Calculated properties

LaCo2Al2B (P4/mmm) / PET-OMat-S (machine-learned potential) / unit cell volume: 92.11 Å³ / number of atoms in the cell: 6
tetragonal LiCa2FeN2 (No. 121) / DFT-r2SCAN / volume of the conventional unit cell (Z = 4): 374.4 Å³
trigonal CdZnSe2 (No. 156) / DFT-r2SCAN / unit cell volume (12 atoms): 308.7 Å³
monoclinic InGaB3As5 (No. 8) / MACE-MPA-0 (machine-learned potential) / conventional cell volume: 364.6 Å³ / number of formula units Z: 2
rhombohedral Mg2CdSn2Te5 (No. 160) / DFT (LDA) / unit cell volume (hexagonal axes): 1081 Å³ / number of formula units Z: 3
cubic ScIrGa3 (No. 221) / DFT-r2SCAN / unit-cell volume (Z = 3): 241.6 Å³
SnGeN2 (I-42d) / PET-MAD-S 1.6 (machine-learned potential) / cell volume V: 230.7 Å³ / number of formula units Z: 4 / volume per atom: 14.42 Å³
trigonal TaMoN2 (No. 164) / SevenNet-l3i5 (machine-learned potential) / volume of the unit cell (4 atoms): 43.66 Å³
Na2Be(N3)N (P21/c) / DFT-r2SCAN / unit cell volume (28 atoms): 387.2 Å³
monoclinic Cu2CdIn2Se5 (No. 8) / r2SCAN+SOC / unit-cell volume (20 atoms): 507.9 Å³
rhombohedral La3In3Sc2O12 (No. 146) / SevenNet-l3i5 (machine-learned potential) / unit cell volume (hexagonal axes): 901.8 Å³ / number of atoms in the cell: 60
tetragonal AgCu2SbTe4 (No. 121) / r2SCAN+D3(BJ) / unit cell volume: 463.1 Å³ / number of atoms in the cell: 16 / volume per atom: 28.95 Å³
GaAlSbBi (R3m) / DFT-PBE / conventional cell volume (hexagonal axes, 12 atoms): 380.5 Å³
monoclinic KMnGa2O5 (No. 12) / r2SCAN+U / volume of the unit cell: 454.0 Å³ / number of formula units Z: 4
triclinic Ba4Zn3HgAs4 (No. 1) / PBE0 / unit cell volume: 350.8 Å³ / number of formula units Z: 1 / volume per atom: 29.23 Å³
tetragonal BaMgGe (No. 129) / HSE12+SOC / unit cell volume (6 atoms): 173.0 Å³
orthorhombic Cs3Rb2Ca2As3 (No. 44) / PET-MAD-S 1.6+D3(BJ) (machine-learned potential) / conventional cell volume: 744.8 Å³ / number of atoms in the cell: 20
rhombohedral Ni4GeSi3 (No. 146) / DFT (LDA) / cell volume (hexagonal axes): 268.0 Å³ / number of formula units Z: 3
orthorhombic Ho3CoO6 (No. 36) / DFT-r2SCAN / volume of the conventional unit cell: 519.2 Å³ / number of atoms in the cell: 40
tetragonal Fe5SiB2 (No. 140) / revTPSS / volume of the unit cell (Z = 4): 302.4 Å³
tetragonal Y2ZnIn (No. 123) / r2SCAN+SOC / cell volume V: 97.94 Å³ / number of formula units Z: 1
orthorhombic FeZr23N12 (No. 25) / DFT-PBEsol / volume of the unit cell (Z = 1): 557.3 Å³
tetragonal Ta2Nb2CuAgAl10 (No. 139) / PET-MAD-S 1.6 (machine-learned potential) / cell volume: 505.1 Å³ / number of atoms in the cell: 32
tetragonal Cu2HgO4 (No. 131) / r2SCAN+rVV10 / unit-cell volume (Z = 2): 183.1 Å³
tetragonal CsCo2P2 (No. 139) / DFT-r2SCAN / volume of the conventional unit cell (Z = 2): 196.8 Å³ / volume per atom: 19.68 Å³
orthorhombic Cs2ThCl6 (No. 63) / r2SCAN+rVV10 / unit-cell volume (36 atoms): 1111 Å³
cubic Ag3SbO4 (No. 218) / DFT-PBEsol / volume of the unit cell: 239.3 Å³ / number of atoms in the cell: 16
hexagonal SrCu2Ga3 (No. 191) / r2SCAN+rVV10 / unit cell volume: 103.7 Å³ / number of atoms in the cell: 6
K2NbCl6 (P-3m1) / MACE-MPA-0 (machine-learned potential) / unit cell volume (Z = 1): 267.8 Å³
Cs4BeAs2 (R-3m) / DFT-PBEsol / volume of the unit cell (hexagonal axes, Z = 3): 864.6 Å³
orthorhombic GeWO5 (No. 51) / PET-OMat-S (machine-learned potential) / unit cell volume: 182.6 Å³ / number of formula units Z: 2
KRbCd2Sb2Cl12 (C2) / PET-OMat-S (machine-learned potential) / unit cell volume: 1205 Å³ / number of atoms in the cell: 36